Computed values

GdTaO4 (P2/c) | r2SCAN | heat capacity Cv at 50 K 19.8 J/(mol K) | heat capacity Cv at 100 K 50.4 J/(mol K) | heat capacity Cv at 200 K 91.8 J/(mol K) | heat capacity Cv at 298 K 114.6 J/(mol K) | heat capacity Cv at 600 K 138.6 J/(mol K) | heat capacity Cv at 1000 K 145.2 J/(mol K)
Fe2S3Se (Pm, no. 6) | r2SCAN | heat capacity Cv at 50 K 8.4 J/(mol K) | heat capacity Cv at 100 K 46.2 J/(mol K) | heat capacity Cv at 200 K 103.8 J/(mol K) | heat capacity Cv at 298 K 126.0 J/(mol K) | heat capacity Cv at 600 K 143.4 J/(mol K) | heat capacity Cv at 1000 K 147.0 J/(mol K)
N3Sc2Y (Immm, no. 71) | r2SCAN | heat capacity Cv at 50 K 9.0 J/(mol K) | heat capacity Cv at 100 K 42.0 J/(mol K) | heat capacity Cv at 200 K 93.6 J/(mol K) | heat capacity Cv at 298 K 118.2 J/(mol K) | heat capacity Cv at 600 K 140.4 J/(mol K) | heat capacity Cv at 1000 K 146.4 J/(mol K)
UH4C8O6 (P-1, no. 2) | r2SCAN+rVV10 | heat capacity Cv at 50 K 49 J/(mol K) | heat capacity Cv at 100 K 101 J/(mol K) | heat capacity Cv at 200 K 169 J/(mol K) | heat capacity Cv at 298 K 220 J/(mol K) | heat capacity Cv at 600 K 334 J/(mol K) | heat capacity Cv at 1000 K 399 J/(mol K)